cesium actinium tungsten oxide CsAcW₂O₇ (P4/mmm) by r²SCAN+U shifted to the HSE06 gap => theoretical absorption onset relative to the band gap 0.44 eV, threshold energy for direct absorption of 10 per micrometer 2.92 eV, α at 589 nm (direct transitions only) 1.4 per μm, ideal PCE at 0.5 μm absorber thickness (direct transitions only) 15.7 %
KBaYSi₂O₇ (P2₁/c), zirconium on the yttrium site (ZrY) by r²SCAN with HSE06 band edges => ε(1+/0) − Ev 5.66 eV, Ec − ε(1+/0) 0.83 eV, ε(0/1-) − Ev 6.45 eV, Ec − ε(0/1-) 0.04 eV
Ba₂La₄CuPtO₁₀ (Cmmm) by HSE06 hybrid DFT => ε∞ 4.65, RI 2.16, refractive index anisotropy (Δn) 0.055, reflectance R (hν < Eg) 0.134, optical polarizability 36.6 Å³ per formula unit
barium silver selenide BaAg₂Se₂ (P-3m1) by r2SCAN meta-GGA => r2SCAN band gap without spin-orbit coupling 1.13 eV
barium chromium selenide BaCr₅Se₈ (C2/m) by r2SCAN meta-GGA => single-crystal elastic constant C44 33.6 GPa, single-crystal elastic constant C55 33.6 GPa, single-crystal elastic constant C66 29.9 GPa, single-crystal elastic constant C15 2.3 GPa, single-crystal elastic constant C25 8.6 GPa, single-crystal elastic constant C35 12.1 GPa
Zn₄(C₂O₄)(PO₄)₂·2H₂O (P2₁/c) by r²SCAN+rVV10 shifted to the HSE06 gap => threshold energy for direct absorption of 1 per micrometer 5.50 eV, theoretical absorption onset relative to the band gap 0.20 eV, threshold energy for direct absorption of 10 per micrometer 6.81 eV, α at 589 nm (direct transitions only) 0.00 per μm, ideal PCE at 0.5 μm absorber thickness (direct transitions only) 0.0 %
Co10GeB3 (Fm-3m) by r2SCAN meta-GGA => intraband plasma frequency 2.17 eV, rms Fermi velocity ⟨v_F²⟩^(1/2) 1.24 ×10⁵ m/s, ρλ 20.4 ×10⁻¹⁶ Ω m², current spin polarization 70 %
Zn₂GeTe₄ (I-42m) by r²SCAN + SOC (remark: The undoped crystal's own electrons and holes change the coefficient by 10 μV/K or more up to 10¹⁸ per cm³ at 600 K and up to 10¹⁹ at 900 K, and the second set's often at heavier doping and lower temperature too. Those values hang on the gap, and on giving electrons and holes the same relaxation time. r2SCAN usually makes a gap too narrow. HSE06 gives these bands a gap of 0.88 eV) => Seebeck coefficient at zero doping and T = 300 K -18 μV K⁻¹, Seebeck coefficient at zero doping and T = 600 K 15 μV K⁻¹, Seebeck coefficient at zero doping and T = 900 K 20 μV K⁻¹
tantalum tungsten oxide Ta₃WO₆ (R3), zirconium on the tantalum site (ZrTa) (site 3 of 3), 1/12 substitution by DFT (PBEsol) => substitutional energy -1.81 eV
calcium nickel silicide Ca₃Ni₇Si₂ (R-3m) by MACE-MPA-0 (machine-learned potential) => bulk elastic modulus 88 GPa
P-6m2 GaSe (0001)/P4/nmm SnO (001) heterojunction by r²SCAN+rVV10 with HSE06 band edges => barrier height for holes going from the film to the substrate -1.07 eV, barrier height for electrons going from the substrate to the film 0.472 eV
copper nickel manganese oxide Cu₂NiMn₃O₈ (R-3m), temp. 600 K by r²SCAN+U => lattice contribution to the thermal conductivity 2.8 W/mK, lattice thermal conductivity without isotope scattering 2.8 W/mK, phonon thermal conductivity κph in grains of size 100 nm 2.4 W/mK, lattice thermal diffusivity 0.74 mm²/s, ρc_v 3.80 MJ/(m³ K), heat-capacity-weighted anharmonic linewidth (% of frequency) 6.1
Ba₈As₅F (I-4) by r²SCAN+rVV10 => E_form -1.62 eV per atom
copper palladium scandium oxide CuPdScO₄ (Imma) by r2SCAN meta-GGA => rate of change of the band gap with pressure -0.4 meV/GPa, theoretical volumetric deformation potential of the energy gap 0.06 eV, theoretical volume deformation potential of the minimum direct band gap 0.08 eV, inverse volume compressibility 162 GPa
Ti-Mo-Ru compound Ti₅MoRu₄ (P4/mmm), strained +1.5% in shear between [001] and [110] by HSE06 hybrid DFT => N(E) within ~0.2 eV of EF 0.362 states/eV per atom, energy relative to the unstrained structure 0.562 meV atom⁻¹, shear component of the stress tensor 1.040 GPa
GePTe3 (R-3), -3% biaxial strain in the (0001) plane by r²SCAN+D3(BJ) (remark: doubtful: it relaxed to a cell whose proportions differ from the given one's by over 8%; without LO-TO splitting) => highest optical phonon frequency at Γ 311 cm^-1
Ba-Pd-Al compound BaPd₃Al₅ (Cmcm) by r2SCAN meta-GGA => theoretical band gap 0.00 eV
cobalt indium tin oxide CoIn₂SnO₆ (R3), temp. 300 K by r²SCAN+U => 3rd-order/2nd-order force ratio in percent for thermal displacements with classical statistics 15, four-phonon percentage of the total scattering rate of heat-carrying phonons 4, percentage contribution of tunneling to thermal conductivity 3
ordered Sn₀.₅Ge₀.₅Te (R3m) by r²SCAN+rVV10 => shear modulus G 15.4 GPa, Young's modulus 38.8 GPa, Poisson ratio 0.26, theoretical density 5.94 g/cm^3, inverse volume compressibility 24.5 GPa, universal elastic anisotropy index 0.89
Cu-Ag compound Cu₃Ag (I4/mmm) by DFT (PBEsol) => ρλ along the c-axis 7.087 10⁻¹⁶ Ω m²
nickel niobium oxide Ni₄Nb₂O₉ (P-3c1), temperature: 300, grain: 20 by Boltzmann equation in PBEsol => mean relative phonon linewidth at 300 K (BTE, PBEsol) 2.78 %, relative contribution of phonon coherences to the lattice thermal conductivity at 300 K (BTE, PBEsol) 9.02 %
KBe2GaCl6 (C2/c) by r²SCAN+rVV10 => average net Bader charge per K atom 0.88 e, average net Bader charge per Be atom 1.72 e, average net Bader charge per Ga atom 0.78 e, average net Bader charge per Cl atom -0.85 e
Sb₃AlNAs₃ (Cm), +1.5% isotropic strain within the (001) plane by DFT (PBEsol) => lowest zone-center optical phonon frequency (negative if imaginary) 28.60 cm^-1
CuNb3O8 (P21/c), Fe on Nb's site, site 4e at 0.25 0.75 0.42 by r²SCAN with HSE06 band edges (remark: further charges may be stable) => emission FWHM at 300 K for hole capture in charge state -3 0.32 eV